According to PBEsol, HfVTi2N4 (hafnium vanadium titanium nitride) (space group I4/mmm, #139) (remark: not the ground state; doubtful) has a bulk modulus K of 297 GPa.
According to r²SCAN+rVV10, Cu2GeSeTe2 (space group Imm2, #44) has a bulk modulus K of 62 GPa.
According to rev-vdW-DF2, Br2GaI (space group C2/m, #12) (with the lattice vectors of ScBr2I) has a bulk modulus K of 12 GPa.
According to r²SCAN+rVV10, C28H20Fe2N4O20Sr (space group P-1) has a bulk modulus K of 25 GPa.
At the HSE06 level, VPd (space group P4/mmm) shows a bulk modulus K of 220 GPa.
According to PBEsol, Mg2SnS4 (magnesium tin sulfide) (space group P-3m1, #164) has a bulk modulus K of 53 GPa.
At the r2SCAN level, CuZn2InSe4 (space group I-42m) shows a bulk modulus K of 63 GPa.
At the r²SCAN+rVV10 level, Cs2KYAs2 (space group Ibam) shows a bulk modulus K of 19 GPa.
According to r2SCAN, TiPt9Cu2 (space group P4/mmm) has a bulk modulus K of 247 GPa.
At the r2SCAN level, LaAgSe2 (lanthanum silver selenide) (space group P21/c, #14) shows a bulk modulus K of 58 GPa.
According to r2SCAN, Sr4ZnIn3 intermetallic (space group P4/mmm, #123) has a bulk modulus K of 30 GPa.
According to r2SCAN, HfCoAl2 intermetallic (space group Cmcm, #63) has a bulk modulus K of 148 GPa.
At the r2SCAN level, beta-O4SiTh shows a bulk modulus K of 164 GPa.
At the PBEsol level, Rb2CaThSe4 (space group P2/m) shows a bulk modulus K of 34 GPa.
At the HSE12 level, ScZr2Al (space group P4/mmm) shows a bulk modulus K of 90 GPa.
According to r2SCAN, BIr5RhScSn (space group Imm2, #44) has a bulk modulus K of 265 GPa.
At the r2SCAN level, AlGa2NiPt2Ti3 (space group Amm2, #38) shows a bulk modulus K of 169 GPa.
At the r²SCAN+D4 level, mitrofanovite Pt3Te4 shows a bulk modulus K of 62 GPa.
According to r2SCAN, Ba6Ag2In intermetallic (space group Immm, #71) has a bulk modulus K of 15 GPa.
According to PET-MAD-S 1.6 (machine-learned potential), Hg2SSnTe2 (space group P3m1, #156) has a bulk modulus K of 31 GPa.
At the r2SCAN level, PdCu4Au intermetallic (space group F-43m, #216) shows a bulk modulus K of 162 GPa.
According to r2SCAN, Gd9Bi5O5 (space group P4/n) has a bulk modulus K of 75 GPa.
At the optB88-vdW level, Li2AgI3 (lithium silver iodide) (space group Cmc21, #36) shows a bulk modulus K of 18 GPa.
At the r2SCAN level, VSb2 (vanadium antimonide) (space group I4/mcm, #140) shows a bulk modulus K of 71 GPa.